Simulation summary

[r2SCAN] SrZrO3 in Pnma: average linear TEC at T = 100 K = 4.2 10⁻⁶/K, average linear TEC at T = 200 K = 7.0 10⁻⁶/K, average linear TEC at room temperature = 8.2 10⁻⁶/K, average linear TEC at T = 400 K = 8.8 10⁻⁶/K, average linear TEC at T = 500 K = 9.1 10⁻⁶/K, average linear TEC at T = 700 K = 9.4 10⁻⁶/K; vs lab value: linear thermal expansion coefficient 10.9 10⁻⁶/K (mean value)
[HSE06] LaMnNbO6Sr in Pc (remark: without scattering by spins): a-axis lattice thermal conductivity at room temperature (BTE, HSE06) = 2.77 W/(m·K), lattice thermal conductivity κb at room temperature from HSE06 BTE calculations = 2.24 W/(m·K), c-axis lattice thermal conductivity at room temperature from the Boltzmann transport equation with HSE06 = 2.71 W/(m·K), average isotopically pure lattice thermal conductivity at room temperature (BTE, HSE06) = 2.60 W/(m·K), highest principal lattice thermal conductivity at room temperature from the Peierls–Boltzmann equation with the HSE06 hybrid functional = 2.87 W/(m·K)
[LDA] ScZrRh2 in Fm-3m: DOS near EF (about ±0.2 eV) = 0.755 states/eV per atom, Fermi velocity averaged over the Fermi surface = 4.300 10⁵ m/s
[r2SCAN+rVV10] Sr8As3PBr4 in R-3m: Br 4p orbital occupancy per atom = 5.7, occupied Br 4p band centre relative to the VBM = -4.52 eV
[vdW-DF] I6LaNa2Tl in R3: heat of formation = -1.62 eV per atom
[r2SCAN] GaNiSc in C2/m: plasma frequency = 4.37 eV, root mean square (RMS) electron velocity on the Fermi surface = 4.40 ×10⁵ m/s, bulk resistivity × electron mean free path = 12.1 ×10⁻¹⁶ Ω m², minimum unscreened plasma frequency = 3.48 eV, max. plasma freq. = 4.78 eV, electrical resistivity times electron mean free path (ρ·λ) for transport along the best axis = 10.0 ×10⁻¹⁶ Ω m²
[HSE06] Ba2HfTiRh2Sb4 in C222: DOS near EF (about ±0.2 eV) = 0.361 states/eV per atom
[r2SCAN+SOC] CrNi2Rh in P4/mmm: E_MAE = 0.11 meV per magnetic atom, hardness parameter κ = 3.61, upper limit of the energy product = 22 kJ/m³, spin-only magnetisation = 0.33 T
[r2SCAN] Ni4P4Ti3(1 0 0) surface in Pm, Ni-terminated, with P beneath: work function Φ = 4.89 eV
[r2SCAN+U] ClCsK2Mn3O14P4 in P2/c: rate of change of the band gap with pressure = -40.3 meV/GPa, theoretical band-gap deformation potential dE_g/d ln V = 1.73 eV, theoretical volume deformation potential of the minimum direct band gap = 1.56 eV, d ln μ/d ln V of the magnetic moment μ = 0.02, bulk modulus of elasticity = 43.0 GPa
[r2SCAN] alpha-AsMn: spectral reflectance R(λ) at 450 nm = 41 %, spectral reflectance R(λ) at 550 nm = 52 %, spectral reflectance R(λ) at 633 nm = 59 %, spectral reflectance R(λ) at 650 nm = 59 %
[r2SCAN] Ni3InGe2 in P6/mmm: elastic stiffness constant C11 = 238 GPa, elastic stiffness constant C12 = 107 GPa, elastic stiffness constant C13 = 81.5 GPa, elastic stiffness constant C33 = 283 GPa, elastic stiffness constant C44 = 57.2 GPa